Simulation summary

## rhombohedral Ti6CSb in R-3, #148
DFT-r2SCAN results
E_hull: 43 meV/atom
cohesive energy (E_coh): 5.24 eV atom⁻¹
N(E_F): 0.53 per eV per atom
bare electronic specific heat coefficient γ: 9.92 mJ/(mol K²)
ρ_calc: 5.38 g/cm3
ΔE_f with SOC: -0.460 eV atom⁻¹

## tetragonal Zr2RuZn in P4/mmm, #123
DFT-r2SCAN results
E_hull: 35 meV/atom
cohesive energy (E_coh): 5.27 eV atom⁻¹
N(E_F): 0.33 per eV per atom
bare electronic specific heat coefficient γ: 3.16 mJ/(mol K²)
ρ_calc: 8.11 g/cm3